Calculated properties

We ran DFT-r2SCAN on K7 Rb1 Sn1 Zn1 (Ama2, no. 40) and found that its cell volume per atom is 60.3 Å³ per atom.